Calculated properties

## barium palladium tin silicide BaPdSnSi<sub>2</sub> [I4mm]
r2SCAN results
K<sub>0</sub>: 74 GPa

## magnesium zinc oxide MgZnO<sub>2</sub> [Pmn2<sub>1</sub>], +0.8% biaxial strain in the (001) plane
HSE06 results
calculated E<sub>gap</sub>: 3.50 eV
lab value: Mg0.5Zn0.5O (alloy): band gap 4.5 eV (film, metastable solid solution)

## CaZr<sub>2</sub>TeO<sub>8</sub> [Cmmm], at 600 K
r2SCAN results
3rd-order/2nd-order force ratio in percent for thermal displacements with classical statistics: 19
Γ<sub>4ph</sub> as a percentage of Γ<sub>total</sub> for heat-carrying phonons: 17
percentage of κ<sub>lat</sub> carried by phonon coherences: 12

## manganese phosphorus trisulfide (001) with a trigonal lanthanum oxide (0001) overlayer
r2SCAN+rVV10 results
work of interfacial separation: 0.308 J m⁻²
shortest nearest-neighbor distance across the interface: 3.09 Å
dipole-induced potential shift at the interface: 0.217 eV

## La<sub>2</sub>Te<sub>2</sub>S [Cmc2<sub>1</sub>], holes
r2SCAN + spin-orbit coupling results
max. power factor/τ (T = 300 K): 6.8 ×10¹⁰ W/(m K² s)
max. power factor/τ (T = 600 K): 16 ×10¹⁰ W/(m K² s)
max. power factor/τ (T = 900 K): 23 ×10¹⁰ W/(m K² s)

## CdSc2ZrO [P4/mmm], on the lattice of MgSc2ZrO
HSE06 results
remark: without LO-TO splitting
highest Γ-point phonon frequency: 456 cm^-1

## orthorhombic ZnAg2GeS2Se2 [Fmm2]
r2SCAN results
lowest optical phonon frequency at Γ (imaginary shown as negative): 37.34 cm^-1

## Ga2GeV12S24 [Imm2]
r2SCAN results
average volume per atom: 17.7 Å^3/atom

## KMgNiIO<sub>6</sub> [P312]
r2SCAN results
magnetic moment: 0.20 μ_B/atom

## niobium nickel telluride NbNiTe<sub>5</sub> [Cmcm], electrons
r2SCAN + spin-orbit coupling results
remark: The undoped crystal's own electrons and holes change the coefficient by 10 μV/K or more up to 10²⁰ per cm³ at 300 K, up to 10²¹ at 600 K and up to 10²¹ at 900 K, and the second set's often at heavier doping and lower temperature too. Those values hang on the overlap, and on giving electrons and holes the same relaxation time. r2SCAN can close a real gap. HSE06 gives these bands no gap
S at carrier concentration 1e+18 cm⁻³ and T = 300 K: 0 μV/K
S at carrier concentration 1e+19 cm⁻³ and T = 300 K: 0 μV/K
S at carrier concentration 1e+20 cm⁻³ and T = 300 K: 0 μV/K
S at carrier concentration 1e+21 cm⁻³ and T = 300 K: 2 μV/K

## barium cobalt iridium germanide BaCoIrGe<sub>2</sub> [I-4m2]
r2SCAN results
Drude plasma energy ħΩ_p: 2.60 eV
root-mean-square Fermi velocity: 4.61 ×10⁵ m/s
electrical resistivity times electron MFP: 34.6 ×10⁻¹⁶ Ω m²
min. plasma freq.: 2.38 eV
maximum plasma energy ħω_p: 3.00 eV
product of bulk resistivity and mean free path (ρ<sub>0λ</sub>) along the optimal axis: 29.1 ×10⁻¹⁶ Ω m²

## Bi<sub>2</sub>Ge<sub>2</sub>Te<sub>5</sub> [R3m]
r2SCAN + spin-orbit coupling results
remark: The undoped crystal's own electrons and holes change the coefficient by 10 μV/K or more up to 10¹⁹ per cm³ at 300 K, up to 10²⁰ at 600 K and up to 10²⁰ at 900 K, and the second set's often at heavier doping and lower temperature too. Those values, of which some even have their sign reversed, hang on the overlap, and on giving electrons and holes the same relaxation time. r2SCAN can close a real gap. HSE06 gives these bands no gap
undoped Seebeck coefficient at 300 K in the density-of-states scattering model: 66 μV/K
undoped Seebeck coefficient at 600 K in the density-of-states scattering model: 48 μV/K
undoped Seebeck coefficient at 900 K in the density-of-states scattering model: 35 μV/K

## infinite-layer barium cuprate
HSE06 results
calculated smallest valence-to-conduction band separation at the same k-point: 2.00 eV

## hafnium zirconium oxide HfZrO [P3m1], +3.6% shear strain between [0001] and [1-100]
r2SCAN+D3(BJ) results
near-Fermi-level density of states (DOS, window half-width ≈ 0.2 eV): 0.248 states/eV per atom
Fermi velocity averaged over the Fermi surface: 6.179 10⁵ m/s
orientationally averaged unscreened plasma frequency: 4.269 eV
ρ × λ (directional average): 18.22 10⁻¹⁶ Ω m²
energy difference ΔE with respect to the unstrained lattice: 7.174 meV/atom
shear stress component: 4.051 GPa

## RbO2 [Immm]
r2SCAN results
enthalpy of formation: -0.94 eV atom⁻¹
lab value: RbO2 (I4/mmm): formation enthalpy -278.7 kJ/mol (298 K)

## I-42d MgGeP2(110) on P21/c Ba3P14(010)
r2SCAN+rVV10 results
work of interfacial separation: 0.58 J m⁻²
shortest nearest-neighbor distance across the interface: 2.17 Å
dipole-induced potential shift at the interface: 0.55 eV

## ZrTa2Se4Te2 [P3m1]
LDA results
near-Fermi-level density of states (DOS, window half-width ≈ 0.2 eV): 0.583 states/eV per atom

## TiPt<sub>12</sub>In<sub>3</sub> intermetallic [P4/mmm]
r2SCAN results
enthalpy of formation: -0.58 eV atom⁻¹

## MnP<sub>4</sub> (manganese tetraphosphide) [C2/c]
r2SCAN results
magnetic polarization J: 0.16 T
Fermi-level spin polarization: -100 %

## ZnIn<sub>2</sub>Se<sub>2</sub>S<sub>2</sub> [C2], at 300 K
r2SCAN+rVV10 results
3rd-order/2nd-order force ratio in percent for thermal displacements with classical statistics: 20
Γ<sub>4ph</sub> as a percentage of Γ<sub>total</sub> for heat-carrying phonons: 9
percentage of κ<sub>lat</sub> carried by phonon coherences: 1

## CdSbBr [Cmcm]
rev-vdW-DF2 results
interlayer sliding barrier: 6.80 meV Å⁻²
sliding barrier ΔE<sub>slide</sub> (larger value if there are two inequivalent gaps): 6.80 meV Å⁻²

## Fe<sub>2</sub>Pd<sub>8</sub>Ag intermetallic [C2/m]
r2SCAN results
nearest-neighbour bond length d(Fe–Pd): 2.61 Å
nearest-neighbour bond length d(Pd–Ag): 2.72 Å

## lithium niobium oxide Li<sub>7</sub>NbO<sub>6</sub> [R3], lithium self-interstitial (Li<sub>i</sub>)
r2SCAN with HSE06 band edges results
remark: further charges may be stable; The perfect crystal gains by a distortion that a defect or a carrier set off in another calculation, so it is probably unstable at 0 K, and these numbers are for the undistorted form
zero-phonon energy for hole capture at a centre of charge 0: 4.03 eV
d<sub>FC</sub> (hole capture, initial charge state 0): 1.07 eV
average phonon energy ⟨ħω⟩ for hole trapping at a defect of charge 0: 85 meV
lower limit of the Huang-Rhys parameter for hole capture at q = 0: 12.7
classical energy barrier for hole capture by multiphonon emission at charge 0: 2.03 eV
peak emission energy E<sub>em</sub> for hole capture at charge 0 (if radiative): 2.95 eV

## nickel oxide Ni<sub>5</sub>O<sub>8</sub> [R-3m], (0001)-oriented surface, on: cation
r2SCAN+U results
E<sub>ads</sub> (H<sub>2</sub>O, metal/metalloid ion site): -1.57 eV
E<sub>ads</sub> (NH<sub>3</sub>, metal/metalloid ion site): -1.89 eV
adsorption energy difference (H<sub>2</sub>O minus NH<sub>3</sub>) at a metal or metalloid cation site: 0.32 eV